Computed values

| formula | symmetry | functional | result |
|---|---|---|---|
| C₂₀H₁₈N₈NiS₄ | P-1 | r2SCAN+rVV10 | nearest neighbours (N–H) 1.02 Å; nearest neighbours (C–H) 1.08 Å; nearest neighbours (C–N) 1.16 Å; nearest neighbours (C–C) 1.37 Å; nearest neighbours (C–S) 1.73 Å; nearest neighbours (Ni–S) 2.15 Å |
| Zr6C3O2 | C2/m | DFT-r2SCAN | nearest neighbours (Zr–C) 2.24 Å; nearest neighbours (Zr–O) 2.35 Å |